Computed values

revTPSS gives topaz-OH (Al2SiO6H2) [Pnma, No. 62] a conventional cell volume (Z = 4) of 360.8 Å³.
HSE06 gives Ta3O2 [Aem2, No. 39] a conventional cell volume (40 atoms) of 567.6 Å³ and a volume per atom of 14.19 Å³.
r2SCAN gives CdPbSn4Se6 [C2/m, No. 12] a conventional cell volume (Z = 2) of 651.7 Å³.
SevenNet-0 (machine-learned potential) predicts that GaNiO3 [P63/mmc, No. 194] has a conventional cell volume of 104.0 Å³ and a number of atoms in the cell of 10.
r2SCAN predicts that Zn2Ca [Imma, No. 74] has a conventional cell volume (Z = 4) of 247.6 Å³.
PET-MAD-S 1.6 (machine-learned potential) gives ZrHf3C4 [Pmmm] a conventional cell volume of 101.3 Å³ and a number of formula units Z of 1.
SevenNet-l3i5 (machine-learned potential) gives CuTi4 [I4/mmm, No. 139] a conventional cell volume of 162.6 Å³ and a number of atoms in the cell of 10.
LDA gives Si3GeO8 [P3m1, No. 156] a conventional cell volume of 211.1 Å³, a number of formula units Z of 1 and a volume per atom of 17.59 Å³.
PBE predicts that NaBiTi2O6 [C2/m] has a conventional cell volume (20 atoms) of 315.4 Å³.
vdW-DF-cx gives BiSb [P4/mmm] a conventional cell volume (Z = 1) of 62.90 Å³.
PBE predicts that Ti2CdGeO6 [R3, No. 146] has a conventional cell volume (hexagonal axes) of 377.6 Å³ and a number of formula units Z of 3.
r²SCAN+U gives CeCsCl4 [Cmcm, No. 63] a conventional cell volume (Z = 4) of 944.6 Å³ and a volume per atom of 39.36 Å³.
r²SCAN+rVV10 predicts that Si2O3Se [Cm, No. 8] has a conventional cell volume (12 atoms) of 215.8 Å³.
r2SCAN gives Zn3CdO4 [P-4m2, No. 115] a conventional cell volume of 102.3 Å³ and a number of atoms in the cell of 8.
vdW-DF3-opt2 gives SrS3 [P-421m, No. 113] a conventional cell volume (Z = 2) of 174.0 Å³.
PBEsol predicts that ScCd2Zn [Fm-3m] has a conventional cell volume of 299.2 Å³, a number of formula units Z of 4 and a volume per atom of 18.70 Å³.
HSE06 gives SrGa2Se4O12 [P-1, No. 2] a conventional cell volume (38 atoms) of 529.7 Å³.
r²SCAN+D3(BJ) gives ZnCs2Cl2Br2 [I4/mmm, No. 139] a conventional cell volume of 454.6 Å³, a number of atoms in the cell of 14 and a volume per atom of 32.47 Å³.
vdW-DF-cx predicts that Au3Si [Pm-3m, No. 221] has a conventional cell volume of 67.36 Å³ and a number of atoms in the cell of 4.
r2SCAN predicts that B2 PdCu [Pm-3m, No. 221] has a conventional cell volume of 26.56 Å³ and a number of atoms in the cell of 2.
r2SCAN gives PuO3 [Pm-3m, No. 221] a conventional cell volume of 68.48 Å³ and a number of atoms in the cell of 4.
r²SCAN+D3(BJ) predicts that ScHSSe [Cmc21, No. 36] has a conventional cell volume (16 atoms) of 344.6 Å³.
HSE06 gives Ca2AlO3Cl [P4/nmm] a conventional cell volume (Z = 2) of 200.1 Å³ and a volume per atom of 14.29 Å³.
r2SCAN predicts that InRhPtSc [F-43m, No. 216] has a conventional cell volume (Z = 4) of 270.9 Å³.